keithconnite (Pd20Te7) | r²SCAN | E_form -0.3 eV/atom
IrPtSi [F-43m, #216] | r²SCAN | modulus of elasticity in shear 101 GPa | modulus of elasticity in tension 267 GPa | Poisson ratio (ν) 0.33 | D_calc 15.4 g/cm^3 | bulk modulus B 260 GPa | universal anisotropic index 1.2
CdMnCr4S8 [F-43m, #216] | r²SCAN | energy above the convex hull 3 meV per atom | atomization energy per atom 4.05 eV/atom | D_calc 3.97 g/cm^3
Rb4BrClF2 [Imma, #74] | r2SCAN+rVV10 | NN Rb–F separation 2.85 angstrom | NN Rb–Cl separation 3.24 angstrom | NN Rb–Br separation 3.29 angstrom